DFT results

According to phonons alone in r²SCAN, at 300 K, PdSr₃Na₂ [Cmmm] has an electron mean free path λ at 300 K (r2SCAN, with any SOC correction) of 18.0 nm and a ρph(300 K) from r2SCAN with any SOC correction of 15.75 micro-ohm cm.